Computed values

AcNaSe2 (space group R-3m) was studied in r2SCAN, where its r2SCAN band gap without spin-orbit coupling equals 2.69 eV.